Calculated properties

DFT-PBEsol run on WMoSi4 (Cmmm) finished: a = 4.521 angstrom, cell parameter along the b axis = 7.818 angstrom, c-axis lattice parameter = 4.521 angstrom, crystal density = 8.151 g/cm³, nearest-neighbor distance averaged over all atoms = 2.590 angstrom
r²SCAN+U run on CeU2O6 (P-1) finished: crystal density = 9.57 g/cm³, decomposition energy (negative if stable) = 0 meV per atom
DFT-HSE06 run on Cu3SeTaTe3 (R3m) finished: calculated energy band gap = 1.75 eV
PBEsol with the coupling to phonons run on Os3ReY2 (P63/mmc) finished: electronic specific heat coefficient γ = 33.58 mJ/(mol K²)
r²SCAN+rVV10 run on NaSbTe2 (R-3m) finished: B0 = 34 GPa
DFT-PBE run on MnRbSe2 (I-4m2) finished: crystal density = 4.31 g/cm³, decomposition energy (negative if stable) = 128 meV per atom, cohesive energy per atom = 3.15 eV/atom, electronic density of states at the Fermi level N(EF) = 0.51 per eV per atom
GW (G₀W₀@PBEsol) run on Al3InSb4 (P-43m) finished: calculated energy band gap = 1.35 eV
r²SCAN+D4 run on Br2Cl (C2) finished: E_f = -0.07 eV/atom
optB86b-vdW run on I2NbSe2 (C2/m) finished: crystal density = 5.60 g/cm³, decomposition energy (negative if stable) = -18 meV per atom
DFT-r2SCAN run on Cd2HgNa4Zn (P-4m2) finished: crystal density = 5.32 g/cm³, decomposition energy (negative if stable) = 51 meV per atom, cohesive energy per atom = 1.13 eV/atom, electronic density of states at the Fermi level N(EF) = 0.39 per eV per atom
PET-MAD-S 1.6+D3(BJ) (machine-learned potential) run on Y6ScAlN8 (C2/m) (remark: without LO-TO splitting) finished: highest-frequency Γ mode without LO–TO splitting = 615 1/cm
DFT-PBEsol run on MgRhGe3 (I4mm) finished: crystal density = 6.342 g/cm³, nearest-neighbor distance averaged over all atoms = 2.560 angstrom, a = 3.995 angstrom, c-axis lattice parameter = 11.32 angstrom, avg. NN distance at the Mg site (17 neighbors) = 3.324 angstrom
WC run on CuLiSi (P-62m) finished: D(E) averaged from about 0.2 eV below to about 0.2 eV above EF = 0.328 states/eV per atom
PBEsol, harmonic run on Os2WZn (Fm-3m), element: Zn finished: Zn RMS thermal displacement per Cartesian direction at 298 K from PBEsol = 0.069 angstrom
DFT-PBEsol run on B2 AuZn (Pm-3m), +1% uniaxial strain along [111], other dimensions held finished: lowest q = 0 optical phonon frequency ν_opt (minus sign if imaginary) = 133.6 1/cm
DFT-r2SCAN run on orthorhombic OPb finished: lowest optical phonon frequency at Γ = 50 1/cm, maximum zone-center phonon frequency without the nonanalytic correction = 458 1/cm